Calculated properties

compound; symmetry; case; theory; threshold energy for strong absorption (10 per micrometer) [eV]; reflectance (589 nm) [%]; n(589 nm); extinction coefficient at 589 nm; n(193 nm); extinction coefficient at 193 nm; experiment
perovskite cadmium titanate; No. 62; uniaxially strained by +0.8% along [001]; M08-SO; 7.230; 11.89; 2.053; 0.000; 2.546; 0.000; -
LuSbO4; I41/amd; -; DD-PBE0; 5.409; 9.114; 1.865; 0.000; 2.311; 0.471; -
hafnia; No. 60; -; HSE06; 7.022; 11.34; 2.015; 0.000; 2.549; 0.001; HfO2 (phase not stated): refractive index 1.95 (infrared)
Pb₃Cl₂Br₄; No. 164; -; TASK; 5.149; 11.46; 2.024; 0.000; 2.796; 1.561; -
Na2AgAsSeS3; Cm; -; PBEsol; 1.401; 20.53; 2.332; 0.797; 2.212; 1.545; -
Rb₂LiAlH₆; No. 225; -; LDA; 4.613; 12.94; 2.124; 0.000; 1.374; 1.985; -
SiC₂N₄; No. 224; (111) plane strained biaxially by +3.6%, remaining dimensions unchanged; PBEsol; 4.194; 8.029; 1.791; 0.000; 0.990; 1.071; -
ordered In₀.₂₅Ga₀.₅Al₀.₂₅Sb; No. 5; -; HSE06; 2.018; 42.70; 4.653; 0.725; 0.914; 2.536; -